Crystal	Space group	System	Method	Remark	Result
MgSnAsP	I212121	-	r2SCAN and r2SCAN+rVV10	signs depend on the cell's orientation	Pockels tensor component r63 -3.31 pm/V; Pockels tensor component r41 -3.21 pm/V; Pockels tensor component r52 -3.01 pm/V
orthorhombic TaCuAg₂S₄	Pmn2₁, No. 31	-	HSE06 hybrid DFT	-	highest Γ-point phonon frequency without LO–TO splitting (HSE06) 433 1/cm; IR intensity of the strongest mode (HSE06) 687 km/mol per formula unit; volume-normalised total infrared band strength at the HSE06 level 11.64 km/mol per Å³; strongest IR line intensity normalized to the sum of all IR intensities, calculated with HSE06 33 %
cubic BaGeBr₆	Fm-3m, No. 225	-	DFT (PBEsol)	-	G_VRH 4.82 GPa; E_Hill 13.30 GPa; C11 48.00 GPa; C12 3.85 GPa; C44 0.36 GPa
orthorhombic AlAuTe₂	Ibam, No. 72	mobile holes (h⁺)	r2SCAN + SOC	-	peak thermoelectric power factor per relaxation time at 300 K 3.8 ×10¹⁰ W/(m K² s); peak thermoelectric power factor per relaxation time at 600 K 11 ×10¹⁰ W/(m K² s); peak thermoelectric power factor per relaxation time at 900 K 20 ×10¹⁰ W/(m K² s)